Calculated properties

Ni2GeSi (space group P2_1/m, no. 11) / GGA-PBE / unit cell volume 104.0 Å³ / number of formula units Z 2
ordered Sn0.5Ge0.5 (space group P6_3/mmc, no. 194) / r²SCAN / cell volume V (4 atoms) 96.01 Å³
GaB3N3P (space group Pmm2, no. 25) / PBE+D3(BJ) / cell volume 94.51 Å³ / number of formula units Z 1 / volume per atom 11.81 Å³
GeSbSe (space group C2/m, no. 12) / LDA / unit cell volume 321.0 Å³ / number of formula units Z 4
MgLaSn (space group I4/mmm) / GGA-PBEsol / unit cell volume 335.1 Å³ / number of formula units Z 4
MoW2Nb (space group F-43m, no. 216) / BLYP / conventional cell volume 273.0 Å³ / number of formula units Z 4
AlIn2Te2S2 (space group Cm) / HSE / volume of the conventional unit cell (14 atoms) 355.5 Å³
AlB2-type YB2 (space group P6/mmm, no. 191) / GGA-PBE / unit cell volume 36.25 Å³ / number of formula units Z 1
Mg2SnCdO4 (space group Pmm2, no. 25) / vdW-DF-cx (remark: doubtful: it relaxed to a cell whose proportions differ from the given one's by over 8%) / conventional cell volume (8 atoms) 121.8 Å³ / volume per atom 15.22 Å³
Pd2Mn3F10 (space group P2_1/c, no. 14) / r²SCAN+U / unit cell volume (Z = 2) 405.0 Å³ / volume per atom 13.50 Å³
La4CuO7 (space group C2/m) / GGA-PBEsol / cell volume V (Z = 2) 355.2 Å³
antiperovskite SnCa3O (space group Pm-3m, no. 221) / MACE-MPA-0 (machine-learned potential) / volume of the unit cell (Z = 1) 115.5 Å³
AuPF6 (space group Fm-3m, no. 225) / r²SCAN / unit cell volume 569.6 Å³ / number of atoms in the cell 32 / volume per atom 17.80 Å³
Zn4Pt2Y (space group I4/mmm, no. 139) / r²SCAN / volume of the conventional unit cell (14 atoms) 223.7 Å³
CaMnO2(OH)2 (space group C2/c) / GGA-PBE / conventional cell volume (Z = 4) 338.6 Å³ / volume per atom 10.58 Å³
Ge3Sn (space group R3m, no. 160) / r²SCAN / unit cell volume (hexagonal axes) 310.3 Å³ / number of formula units Z 3 / volume per atom 25.86 Å³
BaB2PbO6 (space group R-3, no. 148) / GGA-PBEsol / cell volume (hexagonal axes) 409.1 Å³ / number of formula units Z 3
Li13Mg8Cu15Sb4 (space group P-3m1) / r²SCAN / volume of the unit cell 644.0 Å³ / number of atoms in the cell 40
Cu3Rh2Mo3 (space group Amm2, no. 38) / GGA-PBEsol / cell volume (Z = 2) 217.3 Å³ / volume per atom 13.58 Å³
Sn3Au2PtNa3 (space group P-62m, no. 189) / r²SCAN / volume of the conventional unit cell 197.7 Å³ / number of formula units Z 1 / volume per atom 21.97 Å³
Nb2Tl4S11 (space group P-1, no. 2) / RPBE (remark: it relaxed far from the starting structure) / unit cell volume (34 atoms) 1187 Å³
IrGa2Cu3O6 (space group C2/m, no. 12) / r²SCAN / volume of the conventional unit cell (Z = 2) 271.4 Å³
ReSeS (space group P-1) / r²SCAN+rVV10 / cell volume V (12 atoms) 236.6 Å³
MnK2Cl5 (space group P4/mmm, no. 123) / r²SCAN+U+rVV10 / volume of the unit cell 224.4 Å³ / number of formula units Z 1 / volume per atom 28.05 Å³